DFT results

Within r2SCAN+rVV10, trigonal Ca₅Na₂S₈Si₄ (#164) is found to have a conventional cell volume (Z = 1) of 426.9 Å³.
MgTlBiCl6 (P312) was studied in HSE, where its cell volume V (Z = 1) equals 288.9 Å³.